DFT results

SiGe2 [Cm] | r2SCAN | unit-cell volume 261.5 Å³ | number of atoms in the cell 12
Na6FeO4 [P63mc] | PBE+U | unit-cell volume 325.4 Å³ | number of atoms in the cell 22
HfSnO3 [R3m] | HSE06 | volume of the unit cell (hexagonal axes) 215.9 Å³ | number of atoms in the cell 15
Ag30Cu4Te3I32 [P2] | r²SCAN+rVV10 | volume of the unit cell (69 atoms) 2360 Å³